Calculated properties

Q: What does HSE06 give for a Vac(Ni)^{×} center in Ni4AuIn (F-43m) (24-atom cell, from the pure elements) (remark: doubtful: it includes the strain energy of another functional's geometry)?
A: The formation enthalpy is -4.4 eV.